Simulation summary

DFT-r2SCAN run on ZnCuTl₂F₆ (I4/mmm) finished: conventional cell volume (20 atoms) = 286.6 Å³
DFT-r2SCAN run on Sc2TcCu (P4/mmm) finished: unit cell volume = 67.88 Å³, number of atoms in the cell = 4
r²SCAN+U run on FeEu₂SbO₇ (Imma) finished: conventional cell volume = 554.4 Å³, number of atoms in the cell = 44
HISS+SOC run on InRu₃Zr₂ (P4/mmm) finished: cell volume (Z = 1) = 100.5 Å³
PET-MAD-S 1.6 (machine-learned potential) run on Ga₄Ag₄S₆TeSe (P1) finished: volume of the conventional unit cell = 366.4 Å³, number of formula units Z = 1
DFT-PBE run on Ga₃InN₄ (Pc) finished: volume of the conventional unit cell = 204.0 Å³, number of formula units Z = 2
DFT-HSE06 run on MgCu₂SiS₄ (I-4) finished: cell volume = 303.8 Å³, number of atoms in the cell = 16
DFT-HSE06 run on chalcostibite CuSbS₂ (Pnma) finished: unit cell volume (16 atoms) = 337.0 Å³, volume per atom = 21.06 Å³
SevenNet-l3i5 (machine-learned potential) run on CsPdO6I (P312) finished: unit-cell volume = 166.0 Å³, number of atoms in the cell = 9
DFT-HSE06 run on TaTiZrGe₂ (Cmmm) finished: unit cell volume (20 atoms) = 342.3 Å³
DFT-PBEsol run on ZnCdMg₂Se₄ (R3m) finished: unit cell volume (hexagonal axes) = 615.8 Å³, number of formula units Z = 3
DFT-PBE run on Cu₇Ni (Cmmm) finished: volume of the conventional unit cell (16 atoms) = 190.0 Å³
WC run on MoTa₂Ti (Fm-3m) finished: unit cell volume (16 atoms) = 267.1 Å³
MACE-MPA-0 (machine-learned potential) run on NiMoSi (F-43m) finished: unit cell volume = 175.0 Å³, number of atoms in the cell = 12
MS-B86bl run on TlAsF₆ (R-3) finished: cell volume (hexagonal axes, Z = 3) = 442.8 Å³
DFT-r2SCAN run on CoSbTe (P2₁3) finished: conventional cell volume = 244.1 Å³, number of atoms in the cell = 12
LDA+U run on Na2UI6 (R-3) (remark: doubtful: the run may have ended in a false, metastable or unconverged electronic or spin state) finished: unit-cell volume (hexagonal axes, Z = 3) = 983.7 Å³
PET-OMAD-S (machine-learned potential) run on NaBaAs (P-6m2) finished: unit cell volume (3 atoms) = 90.50 Å³
Stillinger-Weber (force field) run on tiemannite (HgSe) finished: unit cell volume (8 atoms) = 225.2 Å³
DFT (LDA) run on LiCsS (P6₃/mmc) finished: conventional cell volume (Z = 2) = 153.8 Å³
HISS run on Sc2AlP (Cmcm) finished: cell volume = 316.3 Å³, number of formula units Z = 4
r²SCAN+U run on MoBaO₄ (Pna2₁) finished: unit cell volume = 408.2 Å³, number of atoms in the cell = 24
MACE-MPA-0 (machine-learned potential) run on high quartz (SiO₂) finished: unit cell volume = 125.9 Å³, number of formula units Z = 3
vdW-DF3-opt1 run on AlIn₃P₂As₂ (C2) finished: cell volume = 406.2 Å³, number of formula units Z = 2
DFT-PBEsol run on Ga₄Ni₄NbTa₃ (P-43m) finished: conventional cell volume (12 atoms) = 183.1 Å³
DFT-r2SCAN run on Zn₉Cu₃Zr₂ (Cmcm) finished: unit cell volume = 813.1 Å³, number of formula units Z = 4
vdW-DF2 run on MoPt (Pmma) finished: unit cell volume = 66.72 Å³, number of atoms in the cell = 4, volume per atom = 16.68 Å³
DFT-r2SCAN run on Li8Mg (I4/mmm) finished: unit cell volume = 374.2 Å³, number of atoms in the cell = 18, volume per atom = 20.79 Å³
DFT-PBEsol run on Ga7N3As3Sb (Imm2) finished: volume of the conventional unit cell (28 atoms) = 499.8 Å³, volume per atom = 17.85 Å³
SevenNet-l3i5 (machine-learned potential) run on Sn₄CuCo (R-3m) finished: cell volume (hexagonal axes, Z = 3) = 386.5 Å³
DFT-r2SCAN run on AuKSe (Cmcm) finished: unit cell volume = 360.2 Å³, number of atoms in the cell = 12
DFT-PBEsol run on Sr9PN5 (Cm) finished: cell volume V (30 atoms) = 680.7 Å³